[SevenNet-0 (machine-learned potential)] trigonal AlSc2N3 (space group #164): volume of the unit cell = 62.79 Å³, number of atoms in the cell = 6
[rigid-ion Morse (force field)] rock-salt ZnO (space group Fm-3m): volume of the unit cell (Z = 4) = 72.43 Å³, volume per atom = 9.054 Å³